First-principles data

r²SCAN+rVV10 run on K2NaAlAs2 in #72 finished: computed band gap = 1.69 eV
revTPSS run on Ge3Si4C3 in #160, on the lattice of Sn3Si4C3 finished: computed band gap = 0.00 eV